DFT results

crystal & symmetry & theory & V_AFQMC [A^3/atom] & ΔV/V (AFQMC − DFT) [%] & auxiliary-field QMC bulk modulus B [GPa] \\
\hline
monoclinic SrCa(O2)2 & No. 12 & AFQMC on the volume (with the RPA's size correction) & 12.93 & -0.2 & 82.8 \\